First-principles data

Crystal, Space group, Theory, Result
Y₃La₂CaTe₆, #12, r²SCAN+rVV10, energy above hull (E_hull) 17 meV atom⁻¹; cohesive energy 4.93 eV/atom; density of states at the Fermi energy 0.56 per eV per atom; Sommerfeld constant without mass enhancement 16.0 mJ/(mol K²); mass per unit volume 6.04 g/cc; energy of formation including the spin-orbit interaction -1.699 eV/atom
ScTa2Ir9, P4/mmm, r²SCAN, energy above hull (E_hull) 0.0 meV atom⁻¹; cohesive energy 7.75 eV/atom; density of states at the Fermi energy 0.52 per eV per atom; Sommerfeld constant without mass enhancement 14.6 mJ/(mol K²); mass per unit volume 19.86 g/cc; energy of formation including the spin-orbit interaction -0.734 eV/atom
La₃ON₂, #71, r²SCAN, energy above hull (E_hull) 0.0 meV atom⁻¹; cohesive energy 6.15 eV/atom; density of states at the Fermi energy 0.24 per eV per atom; Sommerfeld constant without mass enhancement 3.36 mJ/(mol K²); mass per unit volume 7.06 g/cc
Fe₄YSi₂, #58, r²SCAN, energy above hull (E_hull) 31 meV atom⁻¹; cohesive energy 4.98 eV/atom; density of states at the Fermi energy 0.42 per eV per atom; Sommerfeld constant without mass enhancement 6.86 mJ/(mol K²); mass per unit volume 6.14 g/cc
GaY₃C, #221, r²SCAN, energy above hull (E_hull) 8 meV atom⁻¹; cohesive energy 5.17 eV/atom; density of states at the Fermi energy 0.07 per eV per atom; Sommerfeld constant without mass enhancement 0.85 mJ/(mol K²); mass per unit volume 5.06 g/cc
CuHfGe, #139, r²SCAN, energy above hull (E_hull) 0.0 meV atom⁻¹; cohesive energy 5.26 eV/atom; density of states at the Fermi energy 0.24 per eV per atom; Sommerfeld constant without mass enhancement 1.71 mJ/(mol K²); mass per unit volume 10.96 g/cc; energy of formation including the spin-orbit interaction -0.548 eV/atom
AgHf₂C, #63, r²SCAN, energy above hull (E_hull) 30 meV atom⁻¹; cohesive energy 6.39 eV/atom; density of states at the Fermi energy 0.49 per eV per atom; Sommerfeld constant without mass enhancement 4.60 mJ/(mol K²); mass per unit volume 12.22 g/cc; energy of formation including the spin-orbit interaction -0.587 eV/atom
BiSnZnSb, #160, r²SCAN+rVV10, energy above hull (E_hull) 84 meV atom⁻¹; cohesive energy 2.58 eV/atom; density of states at the Fermi energy 0.15 per eV per atom; Sommerfeld constant without mass enhancement 1.40 mJ/(mol K²); mass per unit volume 6.58 g/cc; energy of formation including the spin-orbit interaction 0.047 eV/atom
SnAg₅Se₆, #12, r²SCAN, energy above hull (E_hull) 24 meV atom⁻¹; cohesive energy 2.91 eV/atom; density of states at the Fermi energy 0.44 per eV per atom; Sommerfeld constant without mass enhancement 12.4 mJ/(mol K²); mass per unit volume 7.20 g/cc; energy of formation including the spin-orbit interaction -0.181 eV/atom
Ta₆ScC₃S₆, #12, r²SCAN, energy above hull (E_hull) 18 meV atom⁻¹; cohesive energy 6.98 eV/atom; density of states at the Fermi energy 0.24 per eV per atom; Sommerfeld constant without mass enhancement 9.0 mJ/(mol K²); mass per unit volume 8.84 g/cc; energy of formation including the spin-orbit interaction -1.201 eV/atom
ScZr2In, P4/mmm, r²SCAN, energy above hull (E_hull) 40 meV atom⁻¹; cohesive energy 4.74 eV/atom; density of states at the Fermi energy 0.89 per eV per atom; Sommerfeld constant without mass enhancement 8.36 mJ/(mol K²); mass per unit volume 6.33 g/cc
Pt₆SrP₂, #205, r²SCAN, energy above hull (E_hull) 0.0 meV atom⁻¹; cohesive energy 5.49 eV/atom; density of states at the Fermi energy 0.36 per eV per atom; Sommerfeld constant without mass enhancement 7.65 mJ/(mol K²); mass per unit volume 14.2 g/cc; energy of formation including the spin-orbit interaction -0.708 eV/atom
RhPdCuGe, F-43m, r²SCAN, energy above hull (E_hull) 67 meV atom⁻¹; cohesive energy 4.65 eV/atom; density of states at the Fermi energy 0.60 per eV per atom; Sommerfeld constant without mass enhancement 5.60 mJ/(mol K²); mass per unit volume 10.67 g/cc
Y4Ni11In20, C2/m, r²SCAN, energy above hull (E_hull) 11 meV atom⁻¹; cohesive energy 3.66 eV/atom; density of states at the Fermi energy 0.38 per eV per atom; Sommerfeld constant without mass enhancement 31.5 mJ/(mol K²); mass per unit volume 8.31 g/cc
Ti2CuZn, P4/mmm, r²SCAN, energy above hull (E_hull) 41 meV atom⁻¹; cohesive energy 3.85 eV/atom; density of states at the Fermi energy 0.68 per eV per atom; Sommerfeld constant without mass enhancement 6.44 mJ/(mol K²); mass per unit volume 6.30 g/cc
In₂Mg₄Ca, #136, r²SCAN, energy above hull (E_hull) 22 meV atom⁻¹; cohesive energy 2.19 eV/atom; density of states at the Fermi energy 0.38 per eV per atom; Sommerfeld constant without mass enhancement 6.37 mJ/(mol K²); mass per unit volume 3.46 g/cc
Mo₅NbTa₄, #123, r²SCAN, energy above hull (E_hull) 3 meV atom⁻¹; cohesive energy 6.82 eV/atom; density of states at the Fermi energy 0.59 per eV per atom; Sommerfeld constant without mass enhancement 13.9 mJ/(mol K²); mass per unit volume 12.95 g/cc; energy of formation including the spin-orbit interaction -0.189 eV/atom
Al₂PdTi, #123, r²SCAN, energy above hull (E_hull) 62 meV atom⁻¹; cohesive energy 4.63 eV/atom; density of states at the Fermi energy 0.50 per eV per atom; Sommerfeld constant without mass enhancement 4.72 mJ/(mol K²); mass per unit volume 5.71 g/cc
NiPrSi₂, #63, r²SCAN, energy above hull (E_hull) 0.0 meV atom⁻¹; density of states at the Fermi energy 0.41 per eV per atom; Sommerfeld constant without mass enhancement 3.88 mJ/(mol K²); mass per unit volume 6.08 g/cc
ZnRuSc₄, #123, r²SCAN, energy above hull (E_hull) 44 meV atom⁻¹; cohesive energy 4.34 eV/atom; density of states at the Fermi energy 0.32 per eV per atom; Sommerfeld constant without mass enhancement 4.56 mJ/(mol K²); mass per unit volume 4.72 g/cc
AuPtBa₆, #163, r²SCAN, energy above hull (E_hull) 7 meV atom⁻¹; cohesive energy 3.17 eV/atom; density of states at the Fermi energy 0.68 per eV per atom; Sommerfeld constant without mass enhancement 12.88 mJ/(mol K²); mass per unit volume 4.86 g/cc; energy of formation including the spin-orbit interaction -0.482 eV/atom
Ga₃Zr₄, #191, r²SCAN, energy above hull (E_hull) 62 meV atom⁻¹; cohesive energy 5.06 eV/atom; density of states at the Fermi energy 0.35 per eV per atom; Sommerfeld constant without mass enhancement 5.81 mJ/(mol K²); mass per unit volume 7.12 g/cc
PtFeSb₄, #10, r²SCAN, energy above hull (E_hull) 52 meV atom⁻¹; cohesive energy 3.64 eV/atom; density of states at the Fermi energy 0.23 per eV per atom; Sommerfeld constant without mass enhancement 3.24 mJ/(mol K²); mass per unit volume 9.15 g/cc; energy of formation including the spin-orbit interaction -0.210 eV/atom
Zn₄Pt₂Ba₃, #12, r²SCAN, energy above hull (E_hull) 57 meV atom⁻¹; cohesive energy 3.12 eV/atom; density of states at the Fermi energy 0.61 per eV per atom; Sommerfeld constant without mass enhancement 12.96 mJ/(mol K²); mass per unit volume 7.49 g/cc; energy of formation including the spin-orbit interaction -0.501 eV/atom